Calculated properties

Formula  Symmetry  System  Theory  Result
Sc₃Pd₂In  P4/mmm  -  r2SCAN  real part of the dielectric function at 633 nm -3.1; absorptive part ε_2 of the complex permittivity for 633 nm light 13
lead(IV) sulfide (PbS₂)  I4/mcm  uniaxial [100] strain of +2.4%  HSE06  calculated lowest direct bandgap 1.408 eV; E_strain 1.565 meV/atom; axial stress under uniaxial loading (tensile positive) 0.883 GPa
LaFeZr₂N₄  Cmcm  -  r2SCAN  elastic stiffness C11 343 GPa; elastic stiffness C12 135 GPa; elastic stiffness C13 105 GPa; elastic stiffness C22 386 GPa; elastic stiffness C23 120 GPa; elastic stiffness C33 334 GPa
Ba₂YF₇  P2₁/c  -  r2SCAN  E above hull 18 meV/atom; cohesive energy per atom 5.75 eV atom⁻¹; ρ_calc 4.97 g/cm^3
CuAg₃Ge₂S₄Te₂  P1  -  MACE-MPA-0 (machine-learned potential)  B_0 45 GPa
MnGa₂TeS₃  P1  -  HSE06  calculated lowest direct bandgap 2.93 eV; calculated band gap in the presence of spin-orbit coupling 2.89 eV
PbCdMn₂Br₈  P2/m  -  r2SCAN+U+rVV10  E above hull 61 meV/atom; ρ_calc 5.07 g/cm^3; E_form (SOC) -1.067 eV atom⁻¹
Cs₃AgS₂  R-3c  -  r2SCAN+rVV10  E above hull 0.0 meV/atom; cohesive energy per atom 3.01 eV atom⁻¹; ρ_calc 3.99 g/cm^3
Nb12MoO33  P1  -  r2SCAN  refractive index with the optical electric field at polar angle 74° from the z-axis and azimuthal angle −167° from the x-axis 2.250; refractive index with the optical electric field at polar angle 76° from the z-axis and azimuthal angle −73° from the x-axis 2.252; refractive index with the optical electric field at polar angle 22° from the z-axis and azimuthal angle 56° from the x-axis 2.283
YScCuZn  F-43m  -  r2SCAN  ħω_p 4.61 eV; root mean square (RMS) electron velocity on the Fermi surface 4.71 ×10⁵ m/s; figure of merit ρ_0λ 11.3 ×10⁻¹⁶ Ω m²
GaAlSb₂  Pmn2₁  -  evGW0@r2SCAN  calculated lowest direct bandgap 1.188 eV
Na₂CdOTe  P4/mmm  -  r2SCAN  calculated energy gap 0.13 eV
Rh₃InSnSe₂  R-3m  -  HSE06+SOC  thermopower S (undoped, T = 300 K) -19 μV/K; thermopower S (undoped, T = 600 K) -25 μV/K; thermopower S (undoped, T = 900 K) -20 μV/K
C₁₁H₁₈CdO₁₀(100) slab  P-1  O-terminated, with H (out of CH₂O), O, CH (out of CH₂O), HO (out of CH₂O), CHO (out of CH₂O) and H beneath  r2SCAN+rVV10  energy of occupied surface states above the valence band maximum 0.12 eV; tensile surface stress τ averaged over in-plane directions 0.3 N/m
TlAsO₂  Cc  -  HSE06  calculated energy gap 3.34 eV
3R-copper indium oxide  -  -  HSE06  calculated lowest direct bandgap 2.64 eV; calculated band gap in the presence of spin-orbit coupling 1.68 eV
cubic scandium oxide  -  (N_O + V_O) complex  HSE06  metastable ε(5+/4+) − E_v 0.55 eV; metastable E_c − ε(5+/4+) 5.15 eV; metastable ε(4+/3+) − E_v 1.53 eV; metastable E_c − ε(4+/3+) 4.17 eV; metastable ε(3+/2+) − E_v 1.39 eV; metastable E_c − ε(3+/2+) 4.30 eV
UAu2Si2  I4/mmm  -  PBEsol  net spin moment 0.00 μB/atom
La₃ZnCrS₇  P6₃  -  r2SCAN  net spin moment 0.00 μB/atom
KMoO₃F  P2₁/m  -  r2SCAN  electron m* (∥ b) 1.2 m_e; [101]-direction electron mass 22 m_e
Sr₃CrN₄  Pbca  -  r2SCAN  E above hull 0.0 meV/atom; cohesive energy per atom 4.59 eV atom⁻¹; ρ_calc 4.51 g/cm^3
Ca₂PtGeSi₂  Fmmm  -  r2SCAN  PDOS(E_F) of calcium 3d orbitals per eV per atom of Ca 0.25; PDOS(E_F) of platinum 5d orbitals per eV per atom of Pt 0.21; PDOS(E_F) of germanium 4s orbitals per eV per atom of Ge 0.007; PDOS(E_F) of germanium 4p orbitals per eV per atom of Ge 0.38; PDOS(E_F) of silicon 3p orbitals per eV per atom of Si 0.32
RbAgTiCl₆  P312  -  r2SCAN+rVV10  energy separation between the two highest valence bands 0.00 eV
C₁₀H₈N₆O₄Tl₂  P2₁/c  -  r2SCAN+rVV10  ΔE_f -0.12 eV atom⁻¹